Y2Li3AsP2 (R3m) | DFT (r2SCAN) | net magnetic moment μ: 0.00 μ_B/atom
AlCu2Pt (Fm-3m) | PW91 (remark: without LO-TO splitting) | maximum zone-center phonon frequency (no LO-TO splitting): 238 cm^-1
Mo2BaRb2O8 (R-3m) | r2SCAN+rVV10 | density: 4.54 g/cm^3 | decomposition energy ΔEd (compound minus competing phases): -10 meV/atom | cohesive energy per atom: 5.51 eV atom⁻¹
NbMnBa2O6 (I4/mmm) | r2SCAN+U+rVV10 | maximum magnetic moment on an individual atom: 3.32 μ_B | Js: 0.00 T | energetic preference for ferromagnetism over the lowest-lying alternative ordering: -9.8 meV per magnetic atom
HgK2O2 (I4/mmm) | DFT (PBEsol) (remark: without LO-TO splitting) | maximum zone-center phonon frequency (no LO-TO splitting): 615 cm^-1
SnZrTe4 (P2/m), uniaxial strain ε = +3% along [001] | DFT (LDA) | calculated band gap: 0.00 eV
copper tantalum sulfide (I-42m) | DFT (r2SCAN) | elastic tensor component C33: 108.1 GPa | elastic tensor component C44: 27.31 GPa | Poisson's ratio νH in the Hill approximation: 0.376 | polycrystalline longitudinal elastic wave velocity vl: 4.569 km/s | transverse acoustic velocity vT in polycrystalline form: 2.036 km/s | θD from the mean sound velocity: 257.8 K
Zr3Sb (I-4) | DFT (PBEsol) | volume: 22.4 A^3/atom